Calculated properties

DFT-HSE06 predicts that Rb2(SH)Br [#11] has a calculated min. direct gap of 4.54 eV and a bandgap calculated with spin–orbit coupling (SOC) of 4.52 eV. r2SCAN+rVV10 gives Na2SnGeP2 [P3m1] a band center ε_4p − E_VBM of occupied Ge states of -3.44 eV, a P 3p orbital occupancy per atom of 3.8 and a band center ε_3p − E_VBM of occupied P states of -3.02 eV. In experiments on ZnO (F-43m), the band gap is 3.27 eV (zinc blende). PBE0@PBE predicts that ZnO [F-43m] has a calculated electronic band gap of 3.16 eV. r2SCAN with HSE06 band edges predicts that a native O interstitial in olivine Mg2GeO4 has a charge-state transition level (2+/1+) under the CBM of 5.35 eV, a charge-state transition level (1+/0) referenced to the VBM of 1.23 eV, a donor ionization energy (1+/0) of 4.24 eV, a charge-state transition level (0/2-) referenced to the VBM of 3.79 eV and a charge-state transition level (0/2-) under the CBM of 1.68 eV. DFT-r2SCAN predicts that amorphous Ni59Zr34Cu7 (remark: a learned potential made the glass) has a mass density of 8.03 g/cm³. r2SCAN+rVV10 predicts that Al(111)/Ni2Si(100) has a work per unit area to separate the interface into two free surfaces of 3.56 J/m^2, a minimum interfacial distance of 2.30 Å and a contact potential of -0.433 eV. r2SCAN+rVV10 predicts that amorphous titanium lead niobium oxide (Ti0.65Pb0.19Nb0.16O1.89) (remark: a learned potential made the glass) has a mass density of 5.143 g/cm³, a Young's modulus of elasticity of 90.384 GPa, an average coordination number of the cations of 5.793, an avg. bond length of 2.084 Å and a formation energy E_f of -2.970 eV per atom. r2SCAN+U gives SrCr2O4 [P21/m] an effective mass of holes in the b direction of 2.5 m_0, a hole effective mass along a of 4.1 m_0 and an out-of-plane hole effective mass (⊥ ab) of 48 m_0. SevenNet-0 (machine-learned potential) predicts that Mg3LiAg2 [#123] has a c44 of 25.21 GPa and a Poisson's ratio (Hill) of 0.359. r2SCAN+rVV10 with HSE06 band edges predicts that the InSe(0001) (P-6m2)/Al2TiO5(010) interface has a valence band step from Al2TiO5 to InSe of 3.40 eV and a conduction band step from Al2TiO5 to InSe of -0.219 eV. DFT-r2SCAN predicts that naquite (FeSi) has a F_vib(50 K) of 53 meV/atom, a F_vib(100 K) of 52 meV/atom, a F_vib(200 K) of 44 meV/atom, a F_vib(298 K) of 27 meV/atom, a F_vib(600 K) of -64 meV/atom and a F_vib(1000 K) of -243 meV/atom. DFT-r2SCAN gives SrCaPt2Ga2 [#164] an electric field gradient Vzz at Sr of -5.54 ×10²¹ V/m², a (Vxx − Vyy)/Vzz at the Sr site of 0.00, an unsigned quadrupole coupling constant (QCC) of Sr of 40.9 MHz, a max. NQR freq. (Sr) of 6.81 MHz, an electric field gradient Vzz at Ca of -1.17 ×10²¹ V/m² and a (Vxx − Vyy)/Vzz at the Ca site of 0.00.